CuPt₁₄Ge (P4/mmm, #123) / DFT (r2SCAN) / cell volume: 241.0 Å³ / number of formula units Z: 1 / volume per atom: 15.06 Å³
NbTaAsP (Pmm2, #25) / hybrid DFT (HSE06) / cell volume (8 atoms): 131.3 Å³
Ga₄TeSeS₂ (P3m1, #156) / PBEsol+D3(BJ) / cell volume (8 atoms): 185.0 Å³
hafnium diselenide (Pnma, #62) / DFT (r2SCAN) / cell volume: 251.5 Å³ / number of atoms in the cell: 12 / volume per atom: 20.96 Å³
Ga₂Sc₃YN₆ (Pmm2, #25) / PET-MAD-S 1.6+D3(BJ) (machine-learned potential) / cell volume (Z = 1): 134.7 Å³
TiSnSe₂Te₂ (P2/m, #10) / optB88-vdW / cell volume: 174.1 Å³ / number of atoms in the cell: 6
GaIn₃AsSb₃ (Pm, #6) / DFT (LDA) / cell volume: 245.0 Å³ / number of formula units Z: 1
ZrS₂IBr (P1̄, #2) / r2SCAN+rVV10 / cell volume: 285.2 Å³ / number of atoms in the cell: 10
ordered AlP₀.₅Sb₀.₅ (Pmc2₁, #26) / DFT (LDA) / cell volume (8 atoms): 190.8 Å³
GaNaCs₂Sb₂ (Ibam, #72) / r2SCAN+rVV10 / cell volume (24 atoms): 877.2 Å³
AlAg₂ (Cmcm, #63) / DFT-PBEsol / cell volume (Z = 4): 192.7 Å³
FeLiF₄ (P1̄, #2) / DFT (r2SCAN) / cell volume (18 atoms): 198.2 Å³
MnSnTaS6 (P3m1) / rVV10 / cell volume (Z = 1): 185.6 Å³
ordered Hf₀.₅Zr₀.₅Al (Amm2, #38) / DFT (r2SCAN) / cell volume (8 atoms): 153.5 Å³
Sn₄CSi₃ (Amm2, #38) / GFN1-xTB (tight binding) / cell volume: 372.0 Å³ / number of atoms in the cell: 16
GaIn₂Se₂S (P3m1, #156) / r2SCAN+D3(BJ) / cell volume (Z = 2): 320.7 Å³
NiTa₅Si₂ (I4/mcm, #140) / DFT (r2SCAN) / cell volume (Z = 4): 500.2 Å³
Mg₃BaO₄ (Pmmn, #59) / DFT (r2SCAN) / cell volume (Z = 4): 405.1 Å³
SnRaLiNaSe₄ (I4̄, #82) / DFT (r2SCAN) / cell volume: 472.2 Å³ / number of atoms in the cell: 16 / volume per atom: 29.52 Å³
Ti₂CO (P6̄m2, #187) / SevenNet-0 (machine-learned potential) / cell volume: 40.25 Å³ / number of atoms in the cell: 4
zinc indium telluride (I4̄, #82) / DFT (r2SCAN) / cell volume (14 atoms): 480.9 Å³ / volume per atom: 34.35 Å³
Ni₂PdPtSi₂Ge₂ (Pm, #6) / DFT (r2SCAN) / cell volume: 113.1 Å³ / number of formula units Z: 1 / volume per atom: 14.14 Å³
Hf3ZrMn2GaSb2 (Amm2) / PET-OMat-S (machine-learned potential) (remark: not the ground state) / cell volume: 370.8 Å³ / number of atoms in the cell: 18 / volume per atom: 20.60 Å³
LiAu₃Lu₄ (P4/mmm, #123) / hybrid DFT (HSE06) / cell volume: 179.8 Å³ / number of atoms in the cell: 8 / volume per atom: 22.48 Å³
InNi₂La (Pmma, #51) / DFT (r2SCAN) / cell volume: 154.6 Å³ / number of formula units Z: 2
SbO₅P (C2/c, #15) / DFT (r2SCAN) / cell volume (Z = 4): 348.9 Å³ / volume per atom: 12.46 Å³
CoSn4 (Ccce) / AM05 / cell volume (20 atoms): 430.4 Å³
Al₄Rh₂Mn (P4/mmm, #123) / DFT (r2SCAN) / cell volume: 103.3 Å³ / number of formula units Z: 1
Cu₅Ni₂ (R3̄m, #166) / DFT-PBE / cell volume (hexagonal axes, 21 atoms): 243.1 Å³
ZrSiC2 (P-6m2) / rev-vdW-DF2 / cell volume (4 atoms): 53.52 Å³
ThPSe (P2₁/c, #14) / r2SCAN+rVV10 / cell volume: 284.6 Å³ / number of formula units Z: 4 / volume per atom: 23.72 Å³
MgSe (I-43m) / r2SCAN+rVV10 / cell volume: 523.4 Å³ / number of atoms in the cell: 16 / volume per atom: 32.71 Å³